Within HSE06 with spin–orbit coupling, γ-MnP4 is found to have a Seebeck coefficient S of the undoped material at 900 K along the axis of second-highest conductivity of 591 uV/K.

a CdSnP2 (110)/cubic CdS (110) junction was studied in r2SCAN+rVV10 with HSE06 band edges (remark: not checked against measurements), where its valence band offset Ev(film) − Ev(substrate) equals 1.03 eV and its conduction band offset Ec(film) − Ec(substrate) equals 0.11 eV.

Within r²SCAN, La2ScHfAs4 in P2/m is found to have an ε″ (interband, 3 eV) of 11 and an ε″ (interband, 5 eV) of 9.8.

Within r2SCAN+rVV10, BaSrMgAsP in Cmc2_1 is found to have a mean atoms-in-molecules (AIM) charge on Ba of 1.34 e, a mean atoms-in-molecules (AIM) charge on Sr of 1.37 e, a mean atoms-in-molecules (AIM) charge on Mg of 1.55 e, a mean atoms-in-molecules (AIM) charge on As of -2.12 e and a mean atoms-in-molecules (AIM) charge on P of -2.15 e.

Within RPA@r2SCAN, NaLiCrO4 in I-4 is found to have an enthalpy of formation of -2.0 eV per atom.

Within r2SCAN with spin–orbit coupling, positive charge carriers (holes) in Ca2As in I4/mmm (remark: The undoped crystal's own electrons and holes change the coefficient by 10 μV/K or more up to 10²¹ per cm³ at 300 K, up to 10²¹ at 600 K and up to 10²¹ at 900 K, and the second set's often at heavier doping and lower temperature too. Those values, of which some even have their sign reversed, hang on the overlap, and on giving electrons and holes the same relaxation time. r2SCAN can close a real gap. HSE06 gives these bands a gap of 0.39 eV) is found to have a S at carrier concentration 1e+18 cm⁻³ and T = 900 K of -34 uV/K, a S at carrier concentration 1e+19 cm⁻³ and T = 900 K of -33 uV/K, a S at carrier concentration 1e+20 cm⁻³ and T = 900 K of -24 uV/K and a S at carrier concentration 1e+21 cm⁻³ and T = 900 K of 47 uV/K.

Within r2SCAN+rVV10, C30H34 in P-1 is found to have a valence-band separation Ev1 − Ev2 of 0.45 eV.

Within PBEsol, a (100)-oriented Pb2SnS3 surface in Immm (film thickness 4.1 Å) is found to have a VBM depth below vacuum of 4.8 eV.

Within HSE06, Sr2CoTiO6 in Fm-3m is found to have a max abs(m) in Co atomic spheres of 0.97 μB.

Within r2SCAN with HSE06 band edges, substitutional Mg on the La site (Mg_La) in LaZnSbO in P4/nmm is found to have an acceptor level (1-/0) above Ev of 0.01 eV and an acceptor level (1-/0) below Ec of 0.57 eV.

Within r²SCAN, YSc2RhGa3Ge2 in Amm2 is found to have an elastic constant C11 of 202 GPa, an elastic constant C12 of 67.3 GPa, an elastic constant C13 of 72.9 GPa, an elastic constant C22 of 183 GPa, an elastic constant C23 of 55.8 GPa and an elastic constant C33 of 178 GPa.

La2Mg2Sb3 in C2/m was studied in r2SCAN+rVV10, where its enthalpy of formation equals -1.0 eV per atom.

Bi2NiHfO6 in P2_1/c was studied in r2SCAN+U+rVV10, where its density equals 9.45 g/cm^3 and its E_compound − E_competing phases equals 74 meV/atom.

Within r²SCAN, GdCoH6 in R-3m is found to have a me* (DOS) of 2.5 mₑ, a conduction band effective density of states Nc at room temperature of 1e+20 per cm³, a gap to the next-higher conduction band in the same spin channel of 0.58 eV, a mh of 1.2 mₑ, a DOS effective mass m*_DOS (holes) of 1.9 mₑ and an effective DOS Nv (T = 300 K) of 6.3e+19 per cm³.

RbLiSe in P4/nmm was studied in r2SCAN+rVV10, where its average Bader volume per Rb atom equals 28.9 Å³, its average Bader volume per Li atom equals 3.9 Å³ and its average Bader volume per Se atom equals 45.1 Å³.

Within r²SCAN, C2H2Cl2N2PbS2 in P2_12_12_1 is found to have a r2SCAN band gap without spin-orbit coupling of 3.02 eV.

SrCuZnGa in R3m was studied in PBEsol, where its incompressibility equals 54 GPa.

Within PBEsol, the (100) surface of Ta2Si in Pnma (10.1 Å film) is found to have a specific surface energy of 3.4 J m-2.

Within r2SCAN+rVV10, CaLa3Y3Se8 in R-3m is found to have an ε″ (interband, 0.5 eV) of 3.2, an ε″ (interband, 0.75 eV) of 1.3, an ε″ (interband, 1 eV) of 1.8, an ε″ (interband, 1.25 eV) of 4.3, an ε″ (interband, 1.5 eV) of 1.8 and an ε″ (interband, 2 eV) of 2.0.

Within r2SCAN+rVV10, the (010) surface of NiS6F2 in C2/m (ending in F over 2 S) is found to have a displacement of surface fluorine atoms away from the middle of the slab of -0.08 Å.

Within r²SCAN, CoPt3 in R-3m is found to have a real permittivity ε′ at 633 nm of -18 and an optical dielectric constant (imaginary part, 633 nm) of 21.

Within r2SCAN+rVV10, the Na2PtO2 (011)/Cu3VS4 (110) interface, fit 2 is found to have a W_sep of 1.02 J m-2, a shortest interatomic distance across the interface of 1.94 Å and an interface dipole barrier of -1.75 eV.

Within r²SCAN, YAuIn in P6_3/mmc is found to have an ε″ (interband, 3 eV) of 9.0 and an ε″ (interband, 5 eV) of 6.1.

Within r2SCAN+rVV10, Ti2SeS2 in Cmc2_1 is found to have a density of 4.37 g/cm^3, an E_compound − E_competing phases of -4 meV/atom, an atomisation energy per atom of 5.32 eV per atom and a D(EF) of 0.42 per eV per atom.

Ti3Al in I4/mmm was studied in r²SCAN, where its reflectance at 450 nm equals 55 %, its reflectance at 550 nm equals 57 %, its reflectance at 633 nm equals 58 % and its reflectance at 650 nm equals 58 %.

Within PBEsol, Er2ScInO in P4/mmm is found to have a degree of spin polarisation around EF of -82.90 % and a largest atomic spin magnetic moment of 2.429 μB.

Within r2SCAN+U and HSE06, AlVAsO6 in P42nm (remark: signs depend on the cell's orientation) is found to have a piezoelectric constant e15 of -0.34 C/m², a piezoelectric constant e31 of -0.10 C/m² and a piezoelectric constant e33 of 0.29 C/m².

Within r²SCAN, LiPdH in P4/mmm is found to have a total magnetic moment per atom of 0.0 μB/atom.

Within AM05, VSnO4 in Cmmm ((1,1) superlattice) (remark: doubtful: it includes the strain energy of another functional's geometry) is found to have an enthalpy of formation of -1.9 eV per atom.

a-Sb32Te55Se13 was studied in r2SCAN+rVV10 (remark: a learned potential made the glass; this method failed its lab check; its conductivities tend to be low), where its Allen–Feldman (AF) thermal conductivity at room temperature equals 0.155 W/(m K) and its heat diffusivity at room temperature equals 0.132 mm²/s.

BaSbF7 in P2_1/c was studied in r2SCAN with spin–orbit coupling, where its SOC-induced valence-band spin splitting equals 0.00 meV, its valence-band spin-splitting coefficient α equals 0.00 eV Å, its spin-orbit-induced spin splitting in the conduction band equals 0.00 meV and its CB spin-splitting coefficient α equals 0.00 eV Å.

Within r2SCAN with HSE06 band edges, an O vacancy (V_O) in K2TiO3 in Cmcm (Wyckoff position 8e at (0.37, 0, 0)) (remark: further charges may be stable) is found to have a double donor level (1+/2+) above Ev of 2.82 eV, a double donor level (1+/2+) below Ec of 2.37 eV, a donor level (0/1+) above Ev of 3.66 eV and a donor level (0/1+) below Ec of 1.53 eV.